Within PBE0, wurtzite CdS [P63mc] is found to have a unit-cell volume of 102.0 Å³ and a number of formula units Z of 2. Within MACE-MPA-0 (machine-learned potential), tetragonal Sn4As [I4/mmm] is found to have a unit-cell volume of 258.1 Å³ and a number of formula units Z of 2.